Computed values

compound	space group	functional	result
VMo2	Cmcm	PET-OMAD-S (machine-learned potential)	unit cell volume (12 atoms) 173.9 Å³; volume per atom 14.49 Å³
In1 Sb1 Si1 Sn1	Pc, No. 7	r2SCAN+rVV10	unit-cell volume (Z = 20) 2492 Å³
Hf2TeSeS8	P-1	r2SCAN+D3(BJ)	cell volume V 273.1 Å³; number of formula units Z 1; volume per atom 22.76 Å³
titanium gallium nitride Ti2GaN	R3m, No. 160	MS-B86bl	volume of the conventional unit cell (hexagonal axes) 156.2 Å³; number of formula units Z 3
Fe10SnPb	C2/m	r²SCAN	volume of the conventional unit cell (24 atoms) 323.3 Å³
gadolinium tin selenide Gd2SnSe4	Fdd2, No. 43	r²SCAN	cell volume V (Z = 8) 1635 Å³; volume per atom 29.20 Å³
Sn3PtSSe7	Cm	rVV10	cell volume 606.2 Å³; number of atoms in the cell 24
Br1 Rh1 Se1	P3m1, No. 156	rev-vdW-DF2	cell volume V 66.43 Å³; number of formula units Z 1
aluminum chloride AlCl3	Pm-3m, No. 221	MACE-MPA-0 (machine-learned potential)	unit cell volume (4 atoms) 103.5 Å³
strontium nickel chloride SrNiCl6	R-3m, No. 166	vdW-DF2	unit cell volume (hexagonal axes) 607.5 Å³; number of formula units Z 3
Fe2CoPt intermetallic	Pmmm, No. 47	PBEsol	volume of the conventional unit cell 48.70 Å³; number of formula units Z 1
2H-WSe2	P63/mmc	optB88-vdW	unit cell volume 127.1 Å³; number of atoms in the cell 6; volume per atom 21.18 Å³
Ga1 In1 S1 Se2	Cc, No. 9	r²SCAN	volume of the conventional unit cell 530.8 Å³; number of formula units Z 4; volume per atom 26.54 Å³
SrZn2As2	P-3m1	LDA	conventional cell volume 105.0 Å³; number of formula units Z 1
willemite-II Si3N4	-	PET-MAD-S 1.6 (machine-learned potential)	cell volume V (Z = 4) 267.7 Å³
Al4 As4 Cd7 S8 Yb1	R3m, No. 160	r2SCAN+rVV10	conventional cell volume (hexagonal axes) 1758 Å³; number of atoms in the cell 72; volume per atom 24.41 Å³
CoPt5Fe2 intermetallic	I4/mmm, No. 139	BEEF-vdW	unit cell volume 234.0 Å³; number of atoms in the cell 16
C14H4Se12	P-1	r2SCAN+D3(BJ)	volume of the unit cell (Z = 1) 516.4 Å³; volume per atom 17.21 Å³
rhombohedral Sb2Se3	R-3m	PET-MAD-S 1.6+D3(BJ) (machine-learned potential)	conventional cell volume (hexagonal axes) 405.9 Å³; number of atoms in the cell 15
tin carbide Sn7C	P-43m, No. 215	PET-OMAD-S (machine-learned potential)	volume of the unit cell (Z = 1) 232.3 Å³; volume per atom 29.04 Å³
barium tin ruthenium oxide Ba4Sn11RuO16	P1, No. 1	r²SCAN	volume of the conventional unit cell 624.3 Å³; number of formula units Z 1
C1 Cr2 Ge1	Pmmn, No. 59	r²SCAN	unit cell volume 95.84 Å³; number of formula units Z 2
lithium barium calcium phosphide Li2BaCaP2	P-3m1, No. 164	MS1	unit cell volume 132.8 Å³; number of formula units Z 1; volume per atom 22.14 Å³
LiFe3Al4 intermetallic	I4/mmm, No. 139	PBEsol	cell volume V 189.6 Å³; number of formula units Z 2
Ga2B2N3Sb	R3m	HSE06	volume of the conventional unit cell (hexagonal axes, Z = 3) 280.0 Å³
Ge1 Si2	C2/m, No. 12	PBEsol	cell volume 251.8 Å³; number of atoms in the cell 12
Cl6 H6 O2 Sn1	P321, No. 150	r2SCAN+rVV10	cell volume 241.2 Å³; number of atoms in the cell 15
Mg2HgIn2Bi	Pm	PBEsol	cell volume V 292.9 Å³; number of formula units Z 2; volume per atom 24.41 Å³
Ni4GeSi	P4mm	r2SCAN+rVV10	unit cell volume 69.40 Å³; number of formula units Z 1
manganese bismuth telluride MnBi2Te4	R-3m, No. 166	PBE+D3(BJ)	unit-cell volume (hexagonal axes, Z = 3) 640.6 Å³; volume per atom 30.50 Å³
iron vanadium oxide FeVO4	F-43m, No. 216	PBE+U	unit cell volume 567.8 Å³; number of formula units Z 4
nickel aluminum silicide Ni15AlSi4	P4/mmm, No. 123	r²SCAN	conventional cell volume (Z = 1) 210.2 Å³